{"compound": "LaOCl(001) (P4/nmm) on top of PbTiO3(100) (P4mm)", "method": "r2SCAN+rVV10 with HSE06 band edges", "Ev(film) - Ev(substrate) [eV]": -2.59, "Ec(film) - Ec(substrate) [eV]": 0.16}
{"compound": "SrCN2(01-12) (R-3m) on top of BaO2(001) (I4/mmm)", "method": "r2SCAN+rVV10 with HSE06 band edges", "Ev(film) - Ev(substrate) [eV]": 0.35, "Ec(film) - Ec(substrate) [eV]": 0.91}
{"compound": "MgSc2S4(110) (Fd-3m) on top of YScO3(100) (Pnma)", "method": "r2SCAN+rVV10 with HSE06 band edges", "Ev(film) - Ev(substrate) [eV]": 1.71, "Ec(film) - Ec(substrate) [eV]": -1.98}
{"compound": "SiO2(100) (P43212) on top of Na2Te(111) (Fm-3m)", "method": "r2SCAN+rVV10 with HSE06 band edges", "Ev(film) - Ev(substrate) [eV]": -3.73, "Ec(film) - Ec(substrate) [eV]": 1.14}
{"compound": "LaOS(110) (Cmce) on top of MoTe2(0001) (P63/mmc)", "method": "r2SCAN+rVV10 with HSE06 band edges", "Ev(film) - Ev(substrate) [eV]": 0.869, "Ec(film) - Ec(substrate) [eV]": 2.17}
{"compound": "R-3m KDyS2(10-14) on P4mm BaTiO3(110), fit 2", "method": "r2SCAN+rVV10 with HSE06 band edges", "remark": "4f levels left out", "Ev(film) - Ev(substrate) [eV]": 2.21, "Ec(film) - Ec(substrate) [eV]": 2.09}
{"compound": "TlInSe2(110) (I4/mcm) on top of K2S(111) (Fm-3m)", "method": "r2SCAN+rVV10 with HSE06 band edges", "Ev(film) - Ev(substrate) [eV]": 0.73}
{"compound": "AlInP2(001) (P-4m2) [zincblende (100)] on top of MgGeP2(001) (I-42d), fit 2", "method": "r2SCAN+rVV10 with HSE06 band edges", "remark": "not checked against measurements", "Ev(film) - Ev(substrate) [eV]": 0.01, "Ec(film) - Ec(substrate) [eV]": 0.11}
{"compound": "R-3 ZnSnF6(01-12) on Pnma YScO3(110)", "method": "r2SCAN+rVV10 with HSE06 band edges", "Ev(film) - Ev(substrate) [eV]": -3.27, "Ec(film) - Ec(substrate) [eV]": -3.25}
{"compound": "Sr3SiO5(101) (P4/ncc) on top of BPO4(100) (I-4)", "method": "r2SCAN+rVV10 with HSE06 band edges", "Ev(film) - Ev(substrate) [eV]": 2.93, "Ec(film) - Ec(substrate) [eV]": -1.10}
{"compound": "I4/mmm Sm2O2Te(101) on Pmc21 InGaN2(010) [wurtzite (10-10)]", "method": "r2SCAN+rVV10 with HSE06 band edges", "remark": "4f levels left out", "Ev(film) - Ev(substrate) [eV]": 1.33, "Ec(film) - Ec(substrate) [eV]": 1.76}
{"compound": "KCl(110) (Fm-3m) on top of MnTe(10-10) (P63/mmc)", "method": "r2SCAN+rVV10 with HSE06 band edges", "Ev(film) - Ev(substrate) [eV]": -2.09, "Ec(film) - Ec(substrate) [eV]": 3.44}
{"compound": "TiS3(001) (P21/m) on top of Al2O3(0001) (R-3c), fit 4", "method": "r2SCAN+rVV10 with HSE06 band edges", "Ev(film) - Ev(substrate) [eV]": 0.999, "Ec(film) - Ec(substrate) [eV]": -6.11}
{"compound": "SmSF(001) (P4/nmm) on top of KMgF3(100) (Pm-3m)", "method": "r2SCAN+rVV10 with HSE06 band edges", "remark": "4f levels left out", "Ev(film) - Ev(substrate) [eV]": 2.09, "Ec(film) - Ec(substrate) [eV]": -5.67}
{"compound": "LiAlGe(110) (F-43m) on top of AlWO4(20-1) (C2/m)", "method": "r2SCAN+rVV10 with HSE06 band edges", "Ev(film) - Ev(substrate) [eV]": 1.93, "Ec(film) - Ec(substrate) [eV]": -0.0794}
{"compound": "ZnTe(100) (F-43m) on top of CdSnAs2(100) (I-42d), fit 3", "method": "r2SCAN+rVV10 with HSE06 band edges", "remark": "not checked against measurements", "Ev(film) - Ev(substrate) [eV]": -0.51, "Ec(film) - Ec(substrate) [eV]": 1.33}